{"compound": "In3Se2", "space_group": "R-3m", "method": "r²SCAN+rVV10", "magnetic moment per formula unit [μB]": 0.00}
{"compound": "Cu₄Se₃S", "space_group": "P6₃/mmc, #194", "method": "r²SCAN+rVV10", "magnetic moment per formula unit [μB]": 0.00}
{"compound": "AuCo₄In₃", "space_group": "P6̄m2, #187", "method": "r²SCAN", "remark": "another spin order may be lower", "magnetic moment per formula unit [μB]": 8.02}
{"compound": "Ni₈Ag", "space_group": "I4/mmm, #139", "method": "mBEEF", "remark": "another spin order may be lower", "magnetic moment per formula unit [μB]": 5.77}
{"compound": "SiAsS", "space_group": "P1̄, #2", "method": "r²SCAN", "magnetic moment per formula unit [μB]": 0.00}
{"compound": "Li4CdSb2", "space_group": "Pmn21", "method": "r²SCAN+rVV10", "magnetic moment per formula unit [μB]": 0.00}
{"compound": "CdSc2HfO6", "space_group": "R3", "method": "r²SCAN", "magnetic moment per formula unit [μB]": 0.00}
{"compound": "half-Heusler HfNiSn", "method": "r²SCAN+rVV10", "magnetic moment per formula unit [μB]": 0.00}